Task: estimate the r2SCAN meta-GGA result for La4Ge3 (space group I-43d).
Answer: K0 52 GPa

Q: What does r2SCAN meta-GGA give for AuInGa2 (space group P4/mmm)?
A: The calculated density is 9.514 g/cm³, the average distance from each atom to its closest neighbor is 2.886 Å, the lattice parameter along the a axis is 3.141 Å, the c is 7.984 Å and the average distance from the Ga site to its 13 nearest neighbors is 3.071 Å.